Calculations on tetragonal Ti10FeSb5 (I422) with PBEsol+DMFT at 600 K with a fixed double counting yield a magnetic ions' share of the states at the poorer edge of the gap by DMFT, taken as 0 if there is no gap or a wide band sets it of 0.00 % and an electronic heat capacity coefficient by DMFT of 47.8 mJ/(mol K²).
With PBEsol+DMFT, we obtain for Co4Ag (R-3m) an electronic heat capacity coefficient γ of 71.35 mJ/(mol K²).
Calculations on cubic Ti6In2C (Fm-3m) with PBEsol+DMFT yield an electronic heat capacity coefficient γ of 74.385 mJ/(mol K²).
Calculations on Co2NiAl5 (R-3m) with PBEsol+DMFT yield an electronic heat capacity coefficient γ of 53.496 mJ/(mol K²).